Computed values

monoclinic C7H5IO in P21/c
functional: r2SCAN+rVV10
unit cell volume (56 atoms): 664.7 Å³